Q: What does PBE0 give for CsYHgSe3 (Cmcm)?
A: The unit cell volume is 771.6 Å³ and the number of atoms in the cell is 24.

Task: estimate the PBE result for L10 AuCu.
Answer: unit cell volume 30.00 Å³ and number of formula units Z 1

Q: What does PBEsol give for C2In3S2Sc (#166)?
A: The unit cell volume (hexagonal axes, 48 atoms) is 776.0 Å³.

Q: What does r2SCAN give for B4P2AsSb (P3m1)?
A: The unit cell volume is 109.9 Å³, the number of formula units Z is 1 and the volume per atom is 13.74 Å³.

Task: estimate the SevenNet-0 (machine-learned potential) result for antifluorite dilithium selenide.
Answer: unit cell volume 223.2 Å³ and number of atoms in the cell 12

Q: What does CHGNet 0.3.0 (machine-learned potential) give for α-cristobalite silicon(IV) oxide (#92)?
A: The conventional cell volume (12 atoms) is 186.2 Å³.

Q: What does r2SCAN+rVV10 give for Ba2PbSiZn2 (#187)?
A: The cell volume V (6 atoms) is 177.0 Å³.

Q: What does SevenNet-0 (machine-learned potential) give for MgLaYO4 (I4mm)?
A: The cell volume (14 atoms) is 183.9 Å³.

Task: estimate the PBEsol result for PbTa3 (#63).
Answer: unit cell volume (Z = 4) 301.3 Å³

Task: estimate the LDA result for HfN3TaTi (#156).
Answer: unit cell volume 61.26 Å³ and number of formula units Z 1

Task: estimate the PBEsol result for iridarsenite (iridium diarsenide).
Answer: volume of the unit cell (12 atoms) 209.6 Å³

Task: estimate the PBEsol result for Ca2PPd6 (#225).
Answer: unit-cell volume 609.1 Å³ and number of formula units Z 4

Task: estimate the r2SCAN result for CuIr2Nb (#139).
Answer: cell volume 115.7 Å³ and number of formula units Z 2

Q: What does r2SCAN give for GaLa2Ru2Sn (#8)?
A: The cell volume V is 274.7 Å³ and the number of formula units Z is 2.

Task: estimate the AM05 result for tungstia (#14).
Answer: unit cell volume 221.9 Å³, number of formula units Z 4 and volume per atom 13.87 Å³

Task: estimate the HSE06 result for Al2Cu2SSeTe2 (#1).
Answer: conventional cell volume 189.6 Å³ and number of formula units Z 1

Task: estimate the r2SCAN+rVV10 result for Se2Te (#5).
Answer: conventional cell volume (6 atoms) 172.9 Å³ and volume per atom 28.82 Å³

Q: What does r2SCAN give for AgLaOSe (#129)?
A: The cell volume is 160.3 Å³, the number of formula units Z is 2 and the volume per atom is 20.03 Å³.

Task: estimate the PET-MAD-S 1.6+D3(BJ) (machine-learned potential) result for AgGaSTe (#160).
Answer: unit cell volume (hexagonal axes) 311.2 Å³, number of formula units Z 3 and volume per atom 25.93 Å³

Q: What does r2SCAN+D3(BJ) give for I2OOs (#71)?
A: The cell volume V (Z = 2) is 197.6 Å³.

Task: estimate the PBEsol result for AlBaCuS3 (#63).
Answer: cell volume V (Z = 4) 467.0 Å³

Q: What does PBEsol give for Pt5Rh (#123)?
A: The unit cell volume (6 atoms) is 88.57 Å³.

Q: What does PET-OMat-S (machine-learned potential) give for BNi6Sn2 (#225)?
A: The cell volume V (Z = 4) is 440.5 Å³.

Q: What does r2SCAN give for NbSi4V2W (#25)?
A: The unit cell volume is 113.8 Å³ and the number of atoms in the cell is 8.

Task: estimate the r2SCAN result for BAsO4 (C2221).
Answer: unit cell volume (Z = 4) 265.7 Å³

Q: What does r2SCAN give for Al2AsIn3Sb4 (#160)?
A: The volume of the conventional unit cell (hexagonal axes) is 943.4 Å³ and the number of formula units Z is 3.

Q: What does PBE give for CoCu (#166)?
A: The cell volume V (hexagonal axes) is 68.81 Å³, the number of formula units Z is 3 and the volume per atom is 11.47 Å³.

Task: estimate the r2SCAN result for La4O4Se3 (#38).
Answer: unit cell volume (Z = 2) 466.2 Å³

Q: What does r2SCAN give for O7Pb2Ru2 pyrochlore?
A: The volume of the conventional unit cell is 1104 Å³ and the number of atoms in the cell is 88.

Q: What does EAM (force field) give for Co4MoW (#216)?
A: The unit-cell volume is 309.2 Å³ and the number of formula units Z is 4.

Task: estimate the r2SCAN+rVV10 result for Sr4As2O (I4/mmm).
Answer: cell volume V (14 atoms) 379.4 Å³

Q: What does r2SCAN give for Bi7GaO72V24 (#5)?
A: The conventional cell volume (Z = 2) is 3093 Å³.